Calculations on GaAlN2 (Pna2_1) with r2SCAN yield a volume of the conventional unit cell (16 atoms) of 174.4 Å³. Calculations on In2Al5Sb4As3 (R3m) with HSE06 yield a cell volume (hexagonal axes) of 1180 Å³ and a number of formula units Z of 3. Calculations on Sr2FePtO6 (P2_1/c) with r2SCAN yield a unit cell volume (Z = 2) of 242.4 Å³. Calculations on Sr2CdBi2 (Cmc21) with HSE06 yield a volume of the conventional unit cell of 715.2 Å³, a number of atoms in the cell of 20 and a volume per atom of 35.76 Å³. With r2SCAN, we obtain for ScAuIn (F-43m) a volume of the conventional unit cell (12 atoms) of 274.3 Å³. With SevenNet-l3i5 (machine-learned potential), we obtain for In2AsSb (P3m1) a cell volume V of 132.0 Å³ and a number of atoms in the cell of 4. Calculations on potassium lead tribromide (KPbBr3) (R-3c) with mBEEF yield a unit cell volume (hexagonal axes, Z = 6) of 1157 Å³. With PBE, we obtain for W4Cr (R-3m) a conventional cell volume (hexagonal axes, Z = 3) of 229.8 Å³ and a volume per atom of 15.32 Å³.